## CuPt₄Ni₄ (space group I4/mmm)
rMS-RPBEl results
total spin moment per formula unit: 4.49 μB